## CuAlGeS4 (I-4)
DFT-r2SCAN results
largest electro-optic tensor element rij: 2.42 pm/V
largest EO figure of merit n³r: 40.8 pm/V
maximum electro-optic figure of merit n³r/ε (ε along the field): 4.60 pm/V

## ZnInGaTe₂Se₂ (P1)
r2SCAN and r2SCAN+rVV10 results
largest electro-optic tensor element rij: 6.11 pm/V
largest EO figure of merit n³r: 138 pm/V
maximum electro-optic figure of merit n³r/ε (ε along the field): 12.6 pm/V

## Na₃Ca₃InP₄ (sodium calcium indium phosphide) (P6₃mc)
DFT-r2SCAN results
largest electro-optic tensor element rij: 3.47 pm/V
largest EO figure of merit n³r: 55.6 pm/V
maximum electro-optic figure of merit n³r/ε (ε along the field): 3.48 pm/V

## Na₄MgSi₂Se₆ (C2)
DFT-r2SCAN results
largest electro-optic tensor element rij: 0.49 pm/V
largest EO figure of merit n³r: 5.28 pm/V
maximum electro-optic figure of merit n³r/ε (ε along the field): 0.53 pm/V

## AgCuAl₂O₄ (silver copper aluminum oxide) (P6̄m2)
DFT-r2SCAN results
largest electro-optic tensor element rij: 0.17 pm/V
largest EO figure of merit n³r: 2.20 pm/V
maximum electro-optic figure of merit n³r/ε (ε along the field): 0.21 pm/V

## MgAl₂Te₃Se (P1)
r2SCAN and r2SCAN+rVV10 results
largest electro-optic tensor element rij: 3.66 pm/V
largest EO figure of merit n³r: 55.1 pm/V
maximum electro-optic figure of merit n³r/ε (ε along the field): 6.65 pm/V

## AgGaSiS4 (I-4)
DFT-r2SCAN results
largest electro-optic tensor element rij: 4.13 pm/V
largest EO figure of merit n³r: 52.5 pm/V
maximum electro-optic figure of merit n³r/ε (ε along the field): 6.44 pm/V

## Cu2AlBS4 (I-4)
DFT-r2SCAN results
largest electro-optic tensor element rij: 0.62 pm/V
largest EO figure of merit n³r: 10.9 pm/V
maximum electro-optic figure of merit n³r/ε (ε along the field): 1.28 pm/V

## Ga₂S₃ (gallium sulfide) (Cm)
r2SCAN and r2SCAN+rVV10 results
largest electro-optic tensor element rij: 2.59 pm/V
largest EO figure of merit n³r: 28.9 pm/V
maximum electro-optic figure of merit n³r/ε (ε along the field): 3.44 pm/V

## PbGa2O4 (Ama2)
DFT-r2SCAN results
largest electro-optic tensor element rij: 3.10 pm/V
largest EO figure of merit n³r: 23.9 pm/V
maximum electro-optic figure of merit n³r/ε (ε along the field): 1.28 pm/V

## GeF₂ (P2₁2₁2₁)
r2SCAN and r2SCAN+rVV10 results
largest electro-optic tensor element rij: 6.64 pm/V
largest EO figure of merit n³r: 35.0 pm/V
maximum electro-optic figure of merit n³r/ε (ε along the field): 1.67 pm/V

## Pb2TeO5 (C2/c)
DFT-r2SCAN results
largest electro-optic tensor element rij: 0.00 pm/V
largest EO figure of merit n³r: 0.00 pm/V
maximum electro-optic figure of merit n³r/ε (ε along the field): 0.00 pm/V

## Hf₂ZrPt₄Sb₄ (hafnium zirconium platinum antimonide) (I4̄2m)
DFT-r2SCAN results
largest electro-optic tensor element rij: 2.45 pm/V
largest EO figure of merit n³r: 151 pm/V
maximum electro-optic figure of merit n³r/ε (ε along the field): 8.30 pm/V

## CuMg₂GaS₄ (copper magnesium gallium sulfide) (I4̄2m)
DFT-r2SCAN results
largest electro-optic tensor element rij: 0.60 pm/V
largest EO figure of merit n³r: 7.48 pm/V
maximum electro-optic figure of merit n³r/ε (ε along the field): 1.00 pm/V

## Tl₃TaS₄ (thallium tantalum sulfide) (I4̄3m)
r2SCAN and r2SCAN+rVV10 results
largest electro-optic tensor element rij: 0.23 pm/V
largest EO figure of merit n³r: 3.71 pm/V
maximum electro-optic figure of merit n³r/ε (ε along the field): 0.22 pm/V
n: 2.526

## CaLaNS (R3m)
DFT-r2SCAN results
largest electro-optic tensor element rij: 3.24 pm/V
largest EO figure of merit n³r: 52.1 pm/V
maximum electro-optic figure of merit n³r/ε (ε along the field): 2.70 pm/V

## BaP₁₀ (barium phosphide) (Cmc2₁)
DFT-r2SCAN results
largest electro-optic tensor element rij: 1.23 pm/V
largest EO figure of merit n³r: 37.1 pm/V
maximum electro-optic figure of merit n³r/ε (ε along the field): 2.75 pm/V

## Ba₄Nb₂TeO₁₂ (R3m)
DFT-r2SCAN results
largest electro-optic tensor element rij: 11.4 pm/V
largest EO figure of merit n³r: 101 pm/V
maximum electro-optic figure of merit n³r/ε (ε along the field): 3.89 pm/V

## BiAlO₃ (bismuth aluminum oxide) (Pmc2₁)
DFT-r2SCAN results
largest electro-optic tensor element rij: 11.5 pm/V
largest EO figure of merit n³r: 132 pm/V
maximum electro-optic figure of merit n³r/ε (ε along the field): 5.50 pm/V